Computed values

* ZnSc2GeN4 in I-4, on the lattice of ZnSc2SnN4: HSE frequency of the lowest Γ-point optical mode (negative values denote imaginary frequencies) 163.0 cm^-1
* cubic Mn4Co4BiSb3 (manganese cobalt bismuth antimonide) in P-43m, No. 215, using the Mn4Rh4BiSb3 cell parameters: PET-OMat-S (machine-learned potential) frequency of the lowest Γ-point optical mode (negative values denote imaginary frequencies) 69.52 cm^-1
* rhombohedral Hf3S (hafnium sulfide) in R-3c, No. 167, using the Ti3S cell parameters: HSE frequency of the lowest Γ-point optical mode (negative values denote imaginary frequencies) 38.93 cm^-1
* Mg2BrI3 in Pm, +3% uniaxial strain along [010]: rVV10 frequency of the lowest Γ-point optical mode (negative values denote imaginary frequencies) 58.25 cm^-1
* rhombohedral intermetallic BaPt2Cd in R-3m, No. 166: PET-OMat-S (machine-learned potential) frequency of the lowest Γ-point optical mode (negative values denote imaginary frequencies) 45.78 cm^-1
* tetragonal ordered Cd0.25Zn0.75Se in P-4m2, No. 115: PET-MAD-S 1.6 (machine-learned potential) frequency of the lowest Γ-point optical mode (negative values denote imaginary frequencies) 44.86 cm^-1
* B5P3AsSb in R3m, +3.6% shear strain between [1-100] and [0001]: GGA-PBEsol frequency of the lowest Γ-point optical mode (negative values denote imaginary frequencies) 86.58 cm^-1
* perovskite AlCTi3, +2.4% biaxial strain parallel to (001), zero out-of-plane strain: r²SCAN frequency of the lowest Γ-point optical mode (negative values denote imaginary frequencies) 203.1 cm^-1